Calculated properties

| compound | symmetry | functional | result |
|---|---|---|---|
| C14H14Sn | P-1 | r²SCAN+rVV10 | electric field gradient Vzz at Sn 7.90 ×10²¹ V/m²; η of the EFG at Sn 0.51 |
| tetragonal Ba2Ag3ZnSn4 intermetallic | P-4m2, #115 | r2SCAN | electric field gradient Vzz at Ba 3.83 ×10²¹ V/m²; η of the EFG at Ba 0.52; unsigned quadrupole coupling constant (QCC) of Ba 21.9 MHz; position of the highest-frequency peak in the barium NQR spectrum 11.4 MHz; electric field gradient Vzz at Zn -1.75 ×10²¹ V/m²; η of the EFG at Zn 0.00 |
| orthorhombic AuClF2 | Pnna, #52 | r²SCAN+rVV10 | electric field gradient Vzz at Cl -27.1 ×10²¹ V/m²; η of the EFG at Cl 0.53; unsigned quadrupole coupling constant (QCC) of Cl 53.5 MHz; position of the highest-frequency peak in the chlorine NQR spectrum 28.0 MHz; electric field gradient Vzz at F 25.0 ×10²¹ V/m²; η of the EFG at F 0.07 |
| tetragonal K2BaYF8 (potassium barium yttrium fluoride) | I-4m2, #119 | r2SCAN | electric field gradient Vzz at F 4.78 ×10²¹ V/m²; η of the EFG at F 0.69 |
| orthorhombic CsNa2Gd2BO11P2 | Cmcm, #63 | r2SCAN | electric field gradient Vzz at Cs 4.87 ×10²¹ V/m²; η of the EFG at Cs 0.42; unsigned quadrupole coupling constant (QCC) of Cs 0.404 MHz; position of the highest-frequency peak in the cesium NQR spectrum 0.085 MHz; electric field gradient Vzz at Na 1.85 ×10²¹ V/m²; η of the EFG at Na 0.51 |
| triclinic TlScSn2Br8 (thallium scandium tin bromide) | P-1, #2 | r²SCAN+rVV10 | electric field gradient Vzz at Tl -11.8 ×10²¹ V/m²; η of the EFG at Tl 0.68; electric field gradient Vzz at Sc 2.06 ×10²¹ V/m²; η of the EFG at Sc 0.27; unsigned quadrupole coupling constant (QCC) of Sc 10.9 MHz; position of the highest-frequency peak in the scandium NQR spectrum 2.33 MHz |
| triclinic C15H13ClN2O2 | P-1, #2 | r²SCAN+rVV10 | electric field gradient Vzz at Cl 35.4 ×10²¹ V/m²; η of the EFG at Cl 0.14; unsigned quadrupole coupling constant (QCC) of Cl 69.8 MHz; position of the highest-frequency peak in the chlorine NQR spectrum 35.0 MHz |
| trigonal Li2CeBr6 (lithium cerium bromide) | P-31m, #162 | r²SCAN+rVV10 | electric field gradient Vzz at Li 0.00 ×10²¹ V/m²; electric field gradient Vzz at Ce 3.43 ×10²¹ V/m²; η of the EFG at Ce 0.00; electric field gradient Vzz at Br 5.48 ×10²¹ V/m²; η of the EFG at Br 0.22; unsigned quadrupole coupling constant (QCC) of Br 40.9 MHz |
| cubic MgKBO3 | P2_13, #198 | r2SCAN | electric field gradient Vzz at O 3.96 ×10²¹ V/m²; η of the EFG at O 0.83; unsigned quadrupole coupling constant (QCC) of O 2.45 MHz; position of the highest-frequency peak in the oxygen NQR spectrum 0.666 MHz |
| rhombohedral Na3In3USe8 (sodium indium uranium selenide) | R-3m, #166 | r²SCAN+rVV10 | electric field gradient Vzz at Na 0.24 ×10²¹ V/m²; η of the EFG at Na 0.62; unsigned quadrupole coupling constant (QCC) of Na 0.603 MHz; position of the highest-frequency peak in the sodium NQR spectrum 0.320 MHz; electric field gradient Vzz at In -1.59 ×10²¹ V/m²; η of the EFG at In 0.58 |
| monoclinic Ga2BaGeO6 | C2/c, #15 | r2SCAN | electric field gradient Vzz at Ba -17.2 ×10²¹ V/m²; η of the EFG at Ba 0.81; unsigned quadrupole coupling constant (QCC) of Ba 98.0 MHz; position of the highest-frequency peak in the barium NQR spectrum 54.0 MHz; electric field gradient Vzz at Ga -7.83 ×10²¹ V/m²; η of the EFG at Ga 0.98 |
| orthorhombic La2Rh2Al intermetallic | Cmce, #64 | r2SCAN | electric field gradient Vzz at Al 3.22 ×10²¹ V/m²; η of the EFG at Al 0.81; unsigned quadrupole coupling constant (QCC) of Al 11.4 MHz; position of the highest-frequency peak in the aluminum NQR spectrum 3.12 MHz |